DFT results

trigonal Pd3P2S8 (palladium thiophosphate) (space group P-3m1, #164) (start: r²SCAN, carriers: holes) was studied in G0W0@r²SCAN, with spin-orbit coupling where it matters, at 300 K, where its density-of-states mass of the holes by G0W0 equals 3.06 mₑ.

trigonal PoSe2 (space group P-3m1, #164) (start: r²SCAN, carriers: holes) was studied in G0W0@r²SCAN, with spin-orbit coupling where it matters, at 300 K, where its density-of-states mass of the holes by G0W0 equals 1.24 mₑ.